With PBEsol+DMFT, we obtain for χ-WCo3 ((10-10) in-plane biaxial strain of -1.5%) an electronic heat capacity coefficient of 17.900 mJ/(mol K²). Calculations on Nb2Pd (space group Fmmm) ((100) in-plane biaxial strain of -0.5%) with PBEsol+DMFT yield an electronic heat capacity coefficient of 5.223 mJ/(mol K²). With PBEsol+DMFT, we obtain for VAu (space group P4/nmm) (at 16 gigapascals) an electronic heat capacity coefficient of 13.472 mJ/(mol K²). When Ti2AlN (P63/mmc) is measured, the Sommerfeld coefficient is 5.92 mJ/(mol K²) (MAX phase, low-temperature heat capacity). Calculations on H-phase Ti2AlN with PBEsol+DMFT yield an electronic heat capacity coefficient of 5.340 mJ/(mol K²). Calculations on Ba2SrRuO6 (space group I4/m) with PBEsol+DMFT (remark: not the ground state) yield an electronic heat capacity coefficient of 60.05 mJ/(mol K²). With PBEsol+DMFT, we obtain for CaNi2AgZn2 (space group P-3m1) an electronic heat capacity coefficient of 8.160 mJ/(mol K²). With PBEsol+DMFT, we obtain for the La2Pd2Cu(100) surface (space group Immm) (6.8 Å slab) an electronic heat capacity coefficient of 11.645 mJ/(mol K²). With PBEsol+DMFT, we obtain for MgRh4Al3 (space group P4/mmm) an electronic heat capacity coefficient of 3.360 mJ/(mol K²). With PBEsol+DMFT, we obtain for Ni3Ge2 (space group R-3m) an electronic heat capacity coefficient of 8.765 mJ/(mol K²). With PBEsol+DMFT, we obtain for BaRh2GaP (space group Fmm2) an electronic heat capacity coefficient of 2.955 mJ/(mol K²). Calculations on TiAgAl2 (space group P4mm) with PBEsol+DMFT yield an electronic heat capacity coefficient of 5.744 mJ/(mol K²). With PBEsol+DMFT, we obtain for ZrRuAuZn (space group I-4m2) an electronic heat capacity coefficient of 3.728 mJ/(mol K²). Calculations on HfScNbB6 (space group P-6m2) with PBEsol+DMFT yield an electronic heat capacity coefficient of 2.232 mJ/(mol K²). With PBEsol+DMFT, we obtain for La5NiTe2 (space group Pbam) an electronic heat capacity coefficient of 31.768 mJ/(mol K²). Calculations on SrRh3Zn2 (space group P6/mmm) with PBEsol+DMFT yield an electronic heat capacity coefficient of 13.872 mJ/(mol K²). Calculations on CoNiSi2 (space group Pmm2) (superlattice with a 3 + 3 repeat) with PBEsol+DMFT yield an electronic heat capacity coefficient of 9.328 mJ/(mol K²). Calculations on Hf3NbGa2N2 (space group P3m1) with PBEsol+DMFT yield an electronic heat capacity coefficient of 8.488 mJ/(mol K²). Calculations on TiCo3B2 (space group P6/mmm) with PBEsol+DMFT yield an electronic heat capacity coefficient of 11.748 mJ/(mol K²). Calculations on Ta2NbC3 (space group Amm2) with PBEsol+DMFT yield an electronic heat capacity coefficient of 11.334 mJ/(mol K²). Calculations on AlCoSe3 (space group Cmc2_1) with PBEsol+DMFT yield an electronic heat capacity coefficient of 1.775 mJ/(mol K²). With PBEsol+DMFT, we obtain for RuNiP (space group P-62m) an electronic heat capacity coefficient of 7.047 mJ/(mol K²). With PBEsol+DMFT, we obtain for CrFe2GaC (space group P4/mmm) an electronic heat capacity coefficient of 88.35 mJ/(mol K²). Calculations on ScZrIrCo (space group F-43m) with PBEsol+DMFT yield an electronic heat capacity coefficient of 14.660 mJ/(mol K²). With PBEsol+DMFT, we obtain for Co2AuSn4 (space group R-3m) (at 10 gigapascals) an electronic heat capacity coefficient of 9.037 mJ/(mol K²). With PBEsol+DMFT, we obtain for ZrMoS4 (space group Pm) an electronic heat capacity coefficient of 12.366 mJ/(mol K²). With PBEsol+DMFT, we obtain for Hf3ZrNb2V2N8 (space group P1) an electronic heat capacity coefficient of 14.93 mJ/(mol K²). Calculations on the Ti3IrO(110) surface (space group Cmcm) (5.7 Å slab) with PBEsol+DMFT yield an electronic heat capacity coefficient of 10.305 mJ/(mol K²). Calculations on V2GaC (space group R-3m) with PBEsol+DMFT yield an electronic heat capacity coefficient of 6.644 mJ/(mol K²). With PBEsol+DMFT, we obtain for Sc4Pt2PdLi (space group R-3m) an electronic heat capacity coefficient of 16.440 mJ/(mol K²). With PBEsol+DMFT, we obtain for TiTaO4 (space group P2/c) an electronic heat capacity coefficient of 42.420 mJ/(mol K²). With PBEsol+DMFT, we obtain for Nb2WVS8 (space group Pmm2) an electronic heat capacity coefficient of 29.66 mJ/(mol K²). Calculations on BaCrNiAs2 (space group I-4m2) (at 4 gigapascals) with PBEsol+DMFT yield an electronic heat capacity coefficient of 34.030 mJ/(mol K²).